First-principles data

ThNi2Ge2 (thorium nickel germanide) (I4/mmm, no. 139)
functional: r²SCAN
mass density: 9.81 g/cm^3

AcInO3 (actinium indium oxide) (Pnma, no. 62), (121) slab
functional: r²SCAN
surface ionization energy: 5.8 eV

SrLaCuO4 (I4mm)
functional: r²SCAN
nearest-neighbour Cu–O distance: 1.92 angstrom
nearest-neighbour La–O distance: 2.37 angstrom
nearest-neighbour Sr–O distance: 2.46 angstrom

Mg2Rh5ZnAs2 (magnesium rhodium zinc arsenide) (P4/mbm, no. 127)
functional: r²SCAN
density of electronic states at εF: 0.27 per eV per atom

CaCu2O3 (Pmmn), at 300 K
functional: r²SCAN
frequency below which phonons contribute 50% of κL: 75 cm⁻¹
frequency below which phonons contribute 90% of κL: 216 cm⁻¹

Rb2BaPa2O7 (rubidium barium protactinium oxide) (I4/mmm, no. 139)
functional: r²SCAN
volume per atom: 19 Å3/atom

TaCrPt14 (P4/mmm)
functional: r²SCAN
N(EF) including spin-orbit coupling: 0.96 per eV per atom
binding energy per atom relative to free atoms (SOC included): 5.49 eV per atom

monoclinic CaGe2O5, conduction electrons
functional: r²SCAN + spin-orbit coupling
thermoelectric power at room temperature and a carrier density of 1e+18 cm⁻³: -361 μV/K
thermoelectric power at room temperature and a carrier density of 1e+19 cm⁻³: -175 μV/K
thermoelectric power at room temperature and a carrier density of 1e+20 cm⁻³: -51 μV/K